According to r2SCAN+rVV10 with HSE06 band edges, P6/mmm LaCu2(10-10) on R-3m KTbS2(10-14) (remark: this method failed a lab check: a barrier's change between two metals on one substrate; 4f levels left out) has a φ_Bn of 0.724 eV and a φ_Bp of 2.42 eV. According to r2SCAN+rVV10 with HSE06 band edges, Fm-3m ThN(100) on P-3m1 Hf2N2S(01-11) (remark: this method failed a lab check: a barrier's change between two metals on one substrate) has a φ_Bn of 0.0568 eV and a φ_Bp of 1.69 eV.